DFT results

Crystal & Space group & Case & Theory & Remark & Result & measured \\
\hline
LaYO2Te & I4mm & holes & r²SCAN with spin–orbit coupling & - & Seebeck coefficient at 600 K and a carrier concentration of 1e+18 cm⁻³ 730 μV/K; Seebeck coefficient at 600 K and a carrier concentration of 1e+19 cm⁻³ 532 μV/K; Seebeck coefficient at 600 K and a carrier concentration of 1e+20 cm⁻³ 335 μV/K; Seebeck coefficient at 600 K and a carrier concentration of 1e+21 cm⁻³ 145 μV/K & - \\
CdS/Cd0.75Hg0.25S heterojunction (substrate: Cd0.75Hg0.25S(110)) & - & - & HSE06 with spin–orbit coupling & - & conduction band offset Ec(Hg0.25Cd0.75S) − Ec(CdS) -0.314 eV; valence band offset Ev(CdS) − Ev(Hg0.25Cd0.75S) -0.177 eV; computed band gap of CdS 2.099 eV; computed band gap of Cd0.75Hg0.25S 1.608 eV & - \\
intermetallic Rh2FeAl & P4/mmm & - & DFT (r2SCAN) & - & μ0M 0.98 T; spin polarisation P(EF) -43 % & - \\
NaInSe2 & R-3m & - & PBE0 & - & computed energy gap 2.58 eV & - \\
intermetallic FeCo & Pnma & - & hybrid DFT (HSE06) & - & computed energy gap 0.00 eV & FeCo (phase not stated): band gap 0 eV (metallic, no gap) \\
barium calcium manganese telluride BaCaMnTe3 & Pnma & - & r²SCAN+rVV10 & - & absolute local spin moment on Mn including SOC 4.23 Bohr magnetons & - \\
L12 Fe3Ga & Pm-3m & at 300 K & DFT (r2SCAN) & metallic, and in good metals electrons carry most of the heat; the lattice part leaves out scattering by electrons, so may be too high & carrier thermal conductivity LσT at 300 K calculated with PBEsol 33 W m⁻¹ K⁻¹; lattice thermal conductivity 20 W m⁻¹ K⁻¹; κL (isotopically pure) 21 W m⁻¹ K⁻¹; lattice thermal conductivity at a grain size of 100 nm 17 W m⁻¹ K⁻¹; thermal diffusivity α (lattice only) 6.4 mm²/s; CV 3.15 MJ/(m³ K); heat-capacity-weighted anharmonic phonon linewidth as a percentage of frequency 0.87 & - \\
cesium iridium telluride CsIrTe2 & P-3m1 & - & RS-DDH & - & computed energy gap 1.47 eV & - \\
lanthanum magnesium antimonide LaMg3Sb3 & R-3 & - & r²SCAN+rVV10 & without LO-TO splitting & highest-frequency Γ mode without LO–TO splitting 265 1/cm & - \\
Fm-3m Ag(111) grown on P-3m1 Nd2O3(0001) & - & - & r²SCAN+rVV10 & this method failed a lab check: work of separation & work of separation 0.733 J/m² & - \\
CdInSbTe & R3m & - & strained cells' stresses (r²SCAN+rVV10) & - & longitudinal modulus CL as entered in AMSET 69 GPa & - \\
rhombohedral LaAlO3 & - & H at an interstitial site & r²SCAN with HSE06 band edges & further charges may be stable & charge-state transition level (+/−) referenced to the VBM 4.20 eV; charge-state transition level (+/−) under the CBM 1.12 eV & - \\